PBEsol gives Nb2CuC [P63/mmc] (wavelength: 800, thickness: 10) a least plasma energy over polarisations of 3.81 eV, a ratio of the second-greatest to the greatest of the three principal plasma energies of 0.77, a reflectance at 800 nm of 54 %, a plasmonic quality −ε1/ε2 at 800 nm of 0.00, a lightness L* of 75 and a redness a* of 7.
r2SCAN+rVV10 gives P3 Te2 Zr4 [R-3m] (wavelength: 633, thickness: 10) a least plasma energy over polarisations of 0.82 eV, a reflectance at 633 nm of 42 %, a plasmonic quality −ε1/ε2 at 633 nm of 0.00, a lightness L* of 71, a redness a* of 1 and a yellowness b* of -1.
r2SCAN gives B2 ScPt a least plasma energy over polarisations of 7.44 eV, a share of sunlight that a flat surface absorbs of 34 %, a plasmonic quality −ε1/ε2 at 633 nm of 0.98, a reflectance at 633 nm of 64 % and a transmittance of daylight through a film 10 nm thick of 57 %.